We ran HSE on ZnSiN2 (space group I-42d) (+2.4% biaxial strain in the (001) plane) and found that its calculated direct gap Eg,dir is 4.640 eV.
When interstitial hydrogen (H_i) in NdI3O9 (space group P21/c) is calculated with HSE (remark: 4f levels left out), the (+1/-1) thermodynamic transition level above the valence band edge is 3.22 eV and the (+1/-1) thermodynamic transition level below the conduction band edge is 1.68 eV.
When Ag2Ni2AsO6 (space group C2/m) is calculated with r2SCAN+U, the Drude plasma frequency is 1.30 eV, the rms electron group velocity at EF is 1.63 ×10⁵ m/s, the ρλ is 51.9 ×10⁻¹⁶ Ω m², the minimum unscreened plasma frequency is 1.04 eV, the max. plasma freq. is 1.59 eV and the resistivity × MFP along the best axis is 38.4 ×10⁻¹⁶ Ω m².
When the (10-2) surface of Hf8N (space group P2/m) is calculated with r²SCAN, the WF is 3.88 eV.
We ran r²SCAN on CoMn3Ti4 (space group Pmmm) and found that its maximum ρλ over the transport axes is 12.8 ×10⁻¹⁶ Ω m² and its transport spin polarization Pt is -6 %.
When MoTa2Zr (space group Immm) is calculated with r²SCAN, the hyperbolic bandwidth is 0.00 eV and the mean imaginary part of the interband dielectric function from 800 to 2500 nm is 35.
We ran GGA-PBEsol on Rb2AgP (space group Cmcm) and found that its average volume per atom is 30.2 Å^3/atom.
We ran r2SCAN+rVV10 on yttrium monosilicide (010) [Cmcm] on scandium borate (10-11) [R-3c] and found that its shortest interatomic distance across the interface is 2.23 angstrom and its interface dipole potential is -0.28 eV.
When Y2CBr2 (space group R-3m) is calculated with HSE, the calculated minimum direct band gap is 1.66 eV and the calculated band gap including spin-orbit coupling is 1.55 eV.
When CrPrTeO6 (space group P-31c) (T = 300 K) is calculated with r2SCAN+U, the median free path of the heat carriers is 23 nm, the median group velocity vg of the heat carriers is 2.8 km/s and the κ-weighted median phonon relaxation time is 8.9 ps.
When InCa3P3 (space group Pnma) is calculated with HSE, the calculated VBM–CBM gap is 1.67 eV.
When Al6IrSi2 (space group P-62m) is calculated with r²SCAN, the single-crystal elastic constant C11 is 220 GPa, the single-crystal elastic constant C12 is 81.6 GPa, the single-crystal elastic constant C13 is 50.6 GPa, the single-crystal elastic constant C33 is 188 GPa and the single-crystal elastic constant C44 is 58.3 GPa.